Simulation summary

| formula | space group | theory | result | measured |
|---|---|---|---|---|
| HfInCuS₃ | P2₁/m | r2SCAN meta-GGA | elastic constant (C44) 27.4 GPa; elastic constant (C55) 25.1 GPa; elastic constant (C66) 21.8 GPa; elastic constant (C15) 3.6 GPa; elastic constant (C25) 3.6 GPa; elastic constant (C35) 17.2 GPa | - |
| BaSb₂B₄O₁₂ | C2/c | r2SCAN meta-GGA | elastic constant (C11) 194 GPa; elastic constant (C12) 65.2 GPa; elastic constant (C13) 58.7 GPa; elastic constant (C22) 196 GPa; elastic constant (C23) 55.5 GPa; elastic constant (C33) 95.7 GPa | - |
| FeMn₂ | Cm | r2SCAN meta-GGA | elastic constant (C44) 125 GPa; elastic constant (C55) 78.4 GPa; elastic constant (C66) 111 GPa; elastic constant (C15) -13.2 GPa; elastic constant (C25) 3.1 GPa; elastic constant (C35) 9.3 GPa | - |
| KSi2P3 | C2/c | r2SCAN meta-GGA | elastic constant (C44) 22.0 GPa; elastic constant (C55) 22.0 GPa; elastic constant (C66) 64.3 GPa; elastic constant (C15) 0.0 GPa; elastic constant (C25) 0.0 GPa; elastic constant (C35) 0.0 GPa | - |
| Os₂Nd | P6₃/mmc | r2SCAN meta-GGA | elastic constant (C11) 266 GPa; elastic constant (C12) 208 GPa; elastic constant (C13) 157 GPa; elastic constant (C33) 277 GPa; elastic constant (C44) 41.0 GPa | - |
| platinum trifluoride | R3̄ | r2SCAN meta-GGA | elastic constant (C11) 59.9 GPa; elastic constant (C12) 23.5 GPa; elastic constant (C13) 40.0 GPa; elastic constant (C33) 69.9 GPa; elastic constant (C44) 32.4 GPa; elastic constant (C14) -14.3 GPa | - |
| Sn₂RhMg₄ | Cmmm | r2SCAN meta-GGA | elastic constant (C44) 62.3 GPa; elastic constant (C55) 36.7 GPa; elastic constant (C66) 49.3 GPa | - |
| Al₂Au₄Zr₃ | C2/m | r2SCAN meta-GGA | elastic constant (C11) 209 GPa; elastic constant (C12) 106 GPa; elastic constant (C13) 101 GPa; elastic constant (C22) 267 GPa; elastic constant (C23) 102 GPa; elastic constant (C33) 190 GPa | - |
| CoGd₂Si₂ | C2/m | r2SCAN meta-GGA | elastic constant (C44) 74.4 GPa; elastic constant (C55) 56.6 GPa; elastic constant (C66) 74.5 GPa; elastic constant (C15) -16.4 GPa; elastic constant (C25) 7.7 GPa; elastic constant (C35) 3.1 GPa | - |
| Zn2GeF8 | C2/m | r2SCAN meta-GGA | elastic constant (C46) 3.0 GPa | - |
| YScAl3Si2 | Cm | r2SCAN meta-GGA | elastic constant (C44) 91.1 GPa; elastic constant (C55) 72.3 GPa; elastic constant (C66) 70.9 GPa; elastic constant (C15) 4.4 GPa; elastic constant (C25) 5.1 GPa; elastic constant (C35) 6.8 GPa | - |
| Ga₂ZnPt₂Sc | P3̄m1 | r2SCAN meta-GGA | elastic constant (C11) 240 GPa; elastic constant (C12) 166 GPa; elastic constant (C13) 88.4 GPa; elastic constant (C33) 138 GPa; elastic constant (C44) 18.6 GPa; elastic constant (C14) 11.0 GPa | - |
| CaSr₂Ba | Pmm2 | r2SCAN meta-GGA | elastic constant (C44) 11.7 GPa; elastic constant (C55) 3.0 GPa; elastic constant (C66) 13.4 GPa | - |
| PtY | Cmcm | r2SCAN meta-GGA | elastic constant (C11) 132 GPa; elastic constant (C12) 72.3 GPa; elastic constant (C13) 97.4 GPa; elastic constant (C22) 175 GPa; elastic constant (C23) 105 GPa; elastic constant (C33) 149 GPa | - |
| KF | Fm-3m | r2SCAN meta-GGA | elastic constant (C11) 77.4 GPa; elastic constant (C12) 14.4 GPa; elastic constant (C44) 12.3 GPa | C11 65.8 GPa (rock salt, single crystal), C12 14.6 GPa (NaCl type, single crystal, 298 K), C44 12.5 GPa (cubic, single crystal, 298 K) |
| Ga₄Zn₃MgSr₂ | P4̄m2 | r2SCAN meta-GGA | elastic constant (C11) 98.9 GPa; elastic constant (C12) 20.8 GPa; elastic constant (C13) 39.7 GPa; elastic constant (C33) 94.4 GPa; elastic constant (C44) 40.2 GPa; elastic constant (C66) 32.4 GPa | - |